DFT results

| Compound | Symmetry | Case | Functional | Remark | Result |
|---|---|---|---|---|---|
| monoclinic VTaMg₄As₆ | Cm | - | PET-OMAD-S (machine-learned potential) | - | softest optical mode frequency at q = 0 (negative if unstable) 35.37 1/cm |
| monoclinic GaCaBaF₇(111) surface | P2/c | outermost layer 4 F, subsurface 3 F, from the bulk band edges | HSE06 hybrid DFT | - | surface electron affinity 1.35 eV |
| Ba2Zn3F10 | C2/m | (11-1) surface | r2SCAN meta-GGA | - | surface formation energy 0.61 J m-2 |
| TiSe2 | P63mc | -1.6% biaxial strain in the (0001) plane | r²SCAN+D3(BJ) | - | density of states within about 0.2 eV of the Fermi energy 0.282 states/eV per atom; energy relative to the unstrained structure 5.532 meV/atom; average in-plane stress (tensile positive) -2.478 GPa |
| NaTeF5 | Pnma | - | r2SCAN meta-GGA | - | max. phonon frequency 627 1/cm; maximum longitudinal phonon frequency at the Gamma point 627 1/cm |
| monoclinic PdKRb₂Cl₅F | Cm | - | r2SCAN meta-GGA | - | softest optical mode frequency at q = 0 (negative if unstable) 20.96 1/cm |
| rhombohedral Rb₃ScO₆H₆ | R3̄c | holes | r²SCAN + spin-orbit coupling | The holes are so heavy that they may hop rather than move in bands, which the calculation assumes | S (900 K, doping 1e+18 cm⁻³) 880 μV K⁻¹; S (900 K, doping 1e+19 cm⁻³) 682 μV K⁻¹; S (900 K, doping 1e+20 cm⁻³) 483 μV K⁻¹; S (900 K, doping 1e+21 cm⁻³) 285 μV K⁻¹ |
| cubic Sc₃YO₆ | Ia3̄ | substitutional Mg on the Y site (Mg_Y), growth conditions most conducive to defect formation | r²SCAN with HSE06 band edges | - | formation energy in the +1 charge state with the Fermi level at the valence band maximum 1.40 eV; formation energy in the 0 charge state with the Fermi level at the valence band maximum 1.61 eV; formation energy in the -1 charge state with the Fermi level at the valence band maximum 2.52 eV |
| Ca2Cu4AsP3 | P-4m2 | - | r2SCAN meta-GGA | - | average interband ε₂ between 800 and 2500 nm 15 |
| orthorhombic PdY₂La | Cmcm | - | r2SCAN meta-GGA | - | DOS(EF) 0.92 per eV per atom |
| trigonal Nb₂Zr | P3̄m1 | spin-orbit: if heavy | isotropic Eliashberg theory in r²SCAN | - | Tc (iso. Eliashberg, r2SCAN, incl. any SOC correction) 15.9 K |
| orthorhombic TiTeSe₄ | Imma | - | HSE06 hybrid DFT | - | calculated band-gap energy 0.50 eV |
| monoclinic Sn₂Ti₆ON | C2/m | - | r2SCAN meta-GGA | - | volume 14.8 Å³ per atom |
| triclinic Zn₂Ag₄Mg₅ | P1̄ | - | r2SCAN meta-GGA | - | C11 130 GPa; C12 19.5 GPa; C13 55.8 GPa; C22 138 GPa; C23 45.0 GPa; C33 95.5 GPa |
| I4/mmm RbAgO(100) on P-4m2 AlInP2(100) [zincblende (110)] | - | - | r²SCAN+rVV10 | - | interface separation energy 0.98 J m-2; shortest nearest-neighbour distance across the interface 1.73 Å; interface dipole -2.69 eV |
| tetragonal Zn₃BeSe₄(100) surface | I4̄2m | slab thickness = 13.8 Å | HSE06 hybrid DFT | - | surface ionisation energy 6.60 eV |
| orthorhombic ordered AlSb₀.₂₅P₀.₇₅ | Amm2 | - | r²SCAN+rVV10 | - | ρ_calc 2.99 g/cm³; energy relative to competing phases 68 meV/atom; cohesive energy Ec 4.09 eV per atom |
| CaMgIn | P63/mmc | - | r2SCAN meta-GGA | - | volume-normalized absorption cross section of a small nanosphere in water (400–700 nm) 23 μm²/μm³; volume-normalized absorption cross section of a small nanosphere in water (700–1350 nm) 5.3 μm²/μm³ |
| Ba5Os3O15Cl | P63cm | - | r²SCAN and HSE06 | signs depend on the cell's orientation | piezoelectric strain tensor component d15 -9.0 pC/N; piezoelectric strain tensor component d31 1.6 pC/N; piezoelectric strain tensor component d33 -4.0 pC/N |
| tetragonal Zr₂Sb | I4/mmm | - | optPBE-vdW | - | volume 23.0 Å³ per atom |
| pyrochlore Sc2Si2O7 | Fd-3m | - | r2SCAN meta-GGA | - | C11 535 GPa; C12 133 GPa; C44 144 GPa |
| MoSi₂/Si (110), with Sb segregation | - | - | r2SCAN meta-GGA | - | interfacial energy γ 1.82 J m-2 |
| tetragonal Mn₄PaGdSi₄ | P4/mmm | - | r2SCAN meta-GGA | - | smallest silicon–silicon separation d_min 2.36 Å; distance between the nearest manganese and silicon atoms 2.45 Å; distance between the nearest protactinium and silicon atoms 3.04 Å; distance between the nearest gadolinium and silicon atoms 3.06 Å |
| monoclinic Ti₂RhNa₃S₆ | C2/m | - | r2SCAN meta-GGA | - | site-projected magnetic moment of Rh 0.13 μ_B; site-projected magnetic moment of Ti 0.72 μ_B |